Q: What does r2SCAN, on the structure from r2SCAN+D4, of the electrons alone give for Si₂IBr₄ (space group No. 2)?
A: The refractive index from the r2SCAN meta-GGA is 1.858 and the Δn (r2SCAN) is 0.206.